Calculated properties

Formula, Symmetry, Case, Functional, Result
Sc2SiGeO7, Cm, "-2.25% biaxial strain in the (001) plane, other dimensions held", DFT (r2SCAN), lowest zone-center optical phonon frequency (negative if imaginary) 115.1 cm⁻¹; average electronic part of the relative permittivity 3.456; isotropically averaged refractive index n(λ → ∞) 1.859
orthorhombic ordered Mg0.5Zn0.5S, Pmn2_1, -, DFT (r2SCAN), lowest zone-center optical phonon frequency (negative if imaginary) 41.50 cm⁻¹; isotropic average of the lattice thermal conductivity tensor at room temperature 10.21 W m⁻¹ K⁻¹; average lattice thermal conductivity of the isotopically pure crystal at room temperature 10.50 W m⁻¹ K⁻¹
δ-AuSn, P6_3/mmc, +1% uniaxial strain along [0001], DFT (r2SCAN), lowest zone-center optical phonon frequency (negative if imaginary) 49.60 cm⁻¹
rhombohedral AgGdO2, R-3m, -, SevenNet-0 (machine-learned potential), lowest zone-center optical phonon frequency (negative if imaginary) 75.79 cm⁻¹